{"compound": "LiTa2Se4", "space_group": "P-3m1", "method": "isotropic Eliashberg theory in PBEsol", "superconducting temperature by isotropic Eliashberg theory [K]": 2.4}
{"compound": "Lu2TlPb2", "space_group": "P4/mbm", "method": "r²SCAN", "formation energy [eV per atom]": -0.25}